Calculated properties

With r2SCAN meta-GGA, we obtain for Sr3Ba11 [Immm, no. 71] a plasma frequency of 1.25 eV, a Fermi-surface rms average of vF of 2.21 ×10⁵ m/s, a ρ·λ of 75.8 ×10⁻¹⁶ Ω m², a lowest plasma frequency ωp of 0.94 eV, a largest intraband plasma frequency of 1.51 eV and a ρλ along the most favorable axis of 51.8 ×10⁻¹⁶ Ω m².
With HSE06 + SOC, we obtain for conduction-band electrons in Zr2N2S [P63/mmc, no. 194] a S (900 K, doping 1e+18 cm⁻³) of -590 μV K⁻¹, a S (900 K, doping 1e+19 cm⁻³) of -392 μV K⁻¹, a S (900 K, doping 1e+20 cm⁻³) of -203 μV K⁻¹ and a S (900 K, doping 1e+21 cm⁻³) of -68 μV K⁻¹.
Calculations on Pb_Ta in Ta4N5 [I4/m, no. 87] (1 in every 16 substituted) with HSE06 hybrid DFT yield a DOS within ~0.4 eV of EF of 0.158 states/eV per atom.
With r2SCAN+U+rVV10, we obtain for α-CuI2O6 a shear modulus G of 23 GPa and an elastic modulus (E) of 58 GPa.
Calculations on Nb2ZrSi [Cmcm, no. 63] with r2SCAN meta-GGA yield a Bader partial charge averaged over Zr sites of 1.24 e, a Bader partial charge averaged over Nb sites of 0.21 e and a Bader partial charge averaged over Si sites of -1.65 e.
With r2SCAN+rVV10 with HSE06 band edges, we obtain for Ru(10-10) [P63/mmc] on SrO(100) [Fm-3m], coincidence cell 2 (remark: this method failed a lab check: a barrier's change between two metals on one substrate) an electron barrier height of 1.92 eV and a hole barrier height of 2.85 eV.
With HSE06 + SOC, we obtain for free holes in SrSiP2 [I-42d, no. 122] a S (300 K, doping 1e+18 cm⁻³) of 388 μV K⁻¹, a S (300 K, doping 1e+19 cm⁻³) of 199 μV K⁻¹ and a S (300 K, doping 1e+20 cm⁻³) of 63 μV K⁻¹.
Calculations on In2AuNa [Cmcm, no. 63] with r2SCAN meta-GGA yield a mean Bader atomic volume of sodium of 9.6 Å^3, a mean Bader atomic volume of gold of 29.7 Å^3 and a mean Bader atomic volume of indium of 26.6 Å^3.
Calculations on free holes in cubic BiNa3 with HSE06 + SOC yield a peak τ-scaled power factor σS²/τ at 300 K of 6.0 ×10¹⁰ W/(m K² s), a peak τ-scaled power factor σS²/τ at 600 K of 22 ×10¹⁰ W/(m K² s) and a peak τ-scaled power factor σS²/τ at 900 K of 42 ×10¹⁰ W/(m K² s).
Calculations on LiCm2IrO6 [P21/c] with r2SCAN meta-GGA yield a theoretical VBM–CBM gap of 0.0 eV.
Calculations on Rh12Sr2Si7 [P-6, no. 174] with r2SCAN meta-GGA yield an elastic modulus c11 of 267 GPa, an elastic modulus c12 of 139 GPa, an elastic modulus c13 of 147 GPa, an elastic modulus c33 of 254 GPa and an elastic modulus c44 of 110 GPa.
Calculations on the Mo3VMgN6(11-20) surface [P6322, no. 182] with GGA-PBEsol yield a specific surface energy of 2.4 J/m².
Calculations on the 189Os Mössbauer spectrum of ThOs4As12 [Im-3] with r2SCAN meta-GGA yield an osmium isomer shift δIS (rel. to Ir-189 source) of 0.48 mm/s.
With r2SCAN meta-GGA, we obtain for Sc2ZrOs2Cd [P4/mmm] a density ρ of 10.01 g/cm3, an energy above the convex hull of competing phases of 6 meV/atom, a cohesion energy of 5.70 eV atom⁻¹ and a DOS(EF) of 0.40 per eV per atom.
With r2SCAN with HSE06 band edges, we obtain for Ta-site vanadium in TaAgO3 [R-3c, no. 167] (remark: further charges may be stable) a (4+/3+) thermodynamic transition level above the valence band edge of 0.59 eV, a (4+/3+) thermodynamic transition level below the conduction band edge of 2.78 eV, a (3+/2+) thermodynamic transition level above the valence band edge of 0.92 eV, a (3+/2+) thermodynamic transition level below the conduction band edge of 2.46 eV, a (2+/0) thermodynamic transition level above the valence band edge of 1.01 eV and a (2+/0) thermodynamic transition level below the conduction band edge of 2.36 eV.
With r2SCAN meta-GGA, we obtain for Mg7Sc3N2 [R-3m, no. 166] a K0 of 63 GPa.